Formula	Space group	Case	Method	Remark	Result
tungsten diphosphide (WP₂)	Cmc2₁	holes	HSE06 with spin–orbit coupling	-	Seebeck coefficient at 600 K (doping 1e+18 per cm³) 3 μV/K; Seebeck coefficient at 600 K (doping 1e+19 per cm³) 3 μV/K; Seebeck coefficient at 600 K (doping 1e+20 per cm³) 3 μV/K; Seebeck coefficient at 600 K (doping 1e+21 per cm³) 6 μV/K
Ba2ZrTaS6	P21/c	electrons	HSE06 with spin–orbit coupling	-	Seebeck coefficient at 600 K (doping 1e+18 per cm³) -18 μV/K; Seebeck coefficient at 600 K (doping 1e+19 per cm³) -18 μV/K; Seebeck coefficient at 600 K (doping 1e+20 per cm³) -18 μV/K; Seebeck coefficient at 600 K (doping 1e+21 per cm³) -14 μV/K
As₄BrKO₆	P6/mmm	holes	r2SCAN with spin–orbit coupling	-	Seebeck coefficient at 600 K (doping 1e+18 per cm³) 704 μV/K; Seebeck coefficient at 600 K (doping 1e+19 per cm³) 505 μV/K; Seebeck coefficient at 600 K (doping 1e+20 per cm³) 308 μV/K; Seebeck coefficient at 600 K (doping 1e+21 per cm³) 122 μV/K
Ba₄KOSb₃	I4/mcm	electron transport	HSE06 with spin–orbit coupling	-	Seebeck coefficient at 600 K (doping 1e+18 per cm³) -737 μV/K; Seebeck coefficient at 600 K (doping 1e+19 per cm³) -538 μV/K; Seebeck coefficient at 600 K (doping 1e+20 per cm³) -339 μV/K; Seebeck coefficient at 600 K (doping 1e+21 per cm³) -131 μV/K
holmium(III) phosphate (HoPO₄)	I4₁/amd	electron transport	r2SCAN with spin–orbit coupling	-	Seebeck coefficient at 600 K (doping 1e+18 per cm³) -762 μV/K; Seebeck coefficient at 600 K (doping 1e+19 per cm³) -564 μV/K; Seebeck coefficient at 600 K (doping 1e+20 per cm³) -367 μV/K; Seebeck coefficient at 600 K (doping 1e+21 per cm³) -180 μV/K
CsSmO2	P63/mmc	electrons	hybrid DFT (HSE06)	-	Seebeck coefficient at 600 K (doping 1e+18 per cm³) -605 μV/K; Seebeck coefficient at 600 K (doping 1e+19 per cm³) -408 μV/K; Seebeck coefficient at 600 K (doping 1e+20 per cm³) -218 μV/K; Seebeck coefficient at 600 K (doping 1e+21 per cm³) -69 μV/K
BaOTeZn	P6₃mc	holes	r2SCAN with spin–orbit coupling	-	Seebeck coefficient at 600 K (doping 1e+18 per cm³) 494 μV/K; Seebeck coefficient at 600 K (doping 1e+19 per cm³) 300 μV/K; Seebeck coefficient at 600 K (doping 1e+20 per cm³) 134 μV/K; Seebeck coefficient at 600 K (doping 1e+21 per cm³) 52 μV/K
Ag₂HgS₂Se₂Sn	C2	electron transport	r2SCAN with spin–orbit coupling	The undoped crystal's own electrons and holes change the coefficient by 10 μV/K or more up to 10¹⁸ per cm³ at 600 K and up to 10¹⁹ at 900 K, and the second set's often at heavier doping and lower temperature too. Those values hang on the gap, and on giving electrons and holes the same relaxation time. r2SCAN usually makes a gap too narrow. HSE06 gives these bands a gap of 0.74 eV	Seebeck coefficient at 600 K (doping 1e+18 per cm³) -150 μV/K; Seebeck coefficient at 600 K (doping 1e+19 per cm³) -117 μV/K; Seebeck coefficient at 600 K (doping 1e+20 per cm³) -48 μV/K
Hf2TeS6	C2/m	holes	HSE06 with spin–orbit coupling	-	Seebeck coefficient at 600 K (doping 1e+18 per cm³) 688 μV/K; Seebeck coefficient at 600 K (doping 1e+19 per cm³) 489 μV/K; Seebeck coefficient at 600 K (doping 1e+20 per cm³) 292 μV/K; Seebeck coefficient at 600 K (doping 1e+21 per cm³) 103 μV/K
MgSb4Te7	P-3m1	holes	r2SCAN with spin–orbit coupling	The undoped crystal's own electrons and holes change the coefficient by 10 μV/K or more up to 10¹⁸ per cm³ at 300 K, up to 10¹⁹ at 600 K and up to 10²⁰ at 900 K, and the second set's often at heavier doping and lower temperature too. Those values, of which some even have their sign reversed, hang on the gap, and on giving electrons and holes the same relaxation time. r2SCAN can close a real gap. HSE06 gives these bands a gap of 0.12 eV	Seebeck coefficient at 600 K (doping 1e+20 per cm³) 128 μV/K
NaNbO₆Sr₃	R3̄c	holes	HSE06 with spin–orbit coupling	-	Seebeck coefficient at 600 K (doping 1e+18 per cm³) 808 μV/K; Seebeck coefficient at 600 K (doping 1e+19 per cm³) 610 μV/K; Seebeck coefficient at 600 K (doping 1e+20 per cm³) 412 μV/K; Seebeck coefficient at 600 K (doping 1e+21 per cm³) 217 μV/K
wurtsalt N₂ZnZr	-	electron transport	r2SCAN with spin–orbit coupling	-	Seebeck coefficient at 600 K (doping 1e+18 per cm³) -817 μV/K; Seebeck coefficient at 600 K (doping 1e+19 per cm³) -619 μV/K; Seebeck coefficient at 600 K (doping 1e+20 per cm³) -420 μV/K; Seebeck coefficient at 600 K (doping 1e+21 per cm³) -222 μV/K
ordered MgTe₀.₇₅Se₀.₂₅	R3m	electron transport	HSE06 with spin–orbit coupling	-	Seebeck coefficient at 600 K (doping 1e+18 per cm³) -391 μV/K; Seebeck coefficient at 600 K (doping 1e+19 per cm³) -202 μV/K; Seebeck coefficient at 600 K (doping 1e+20 per cm³) -66 μV/K
AgO	P21/c	holes	r2SCAN with spin–orbit coupling	The undoped crystal's own electrons and holes change the coefficient by 10 μV/K or more up to 10¹⁹ per cm³ at 300 K, up to 10²⁰ at 600 K and up to 10²¹ at 900 K, and the second set's often at heavier doping and lower temperature too. Those values, of which some even have their sign reversed, hang on the gap, and on giving electrons and holes the same relaxation time. r2SCAN usually makes a gap too narrow. HSE06 gives these bands a gap of 0.84 eV	Seebeck coefficient at 600 K (doping 1e+18 per cm³) -91 μV/K; Seebeck coefficient at 600 K (doping 1e+19 per cm³) -74 μV/K; Seebeck coefficient at 600 K (doping 1e+20 per cm³) 94 μV/K; Seebeck coefficient at 600 K (doping 1e+21 per cm³) 165 μV/K
orthorhombic lanthanum gallium oxide	Pnma	electron transport	HSE06 with spin–orbit coupling	-	Seebeck coefficient at 600 K (doping 1e+18 per cm³) -480 μV/K; Seebeck coefficient at 600 K (doping 1e+19 per cm³) -285 μV/K; Seebeck coefficient at 600 K (doping 1e+20 per cm³) -122 μV/K
WC-type niobium(III) nitride	-	holes	HSE06 with spin–orbit coupling	-	Seebeck coefficient at 600 K (doping 1e+18 per cm³) 26 μV/K; Seebeck coefficient at 600 K (doping 1e+19 per cm³) 28 μV/K; Seebeck coefficient at 600 K (doping 1e+20 per cm³) 48 μV/K; Seebeck coefficient at 600 K (doping 1e+21 per cm³) 69 μV/K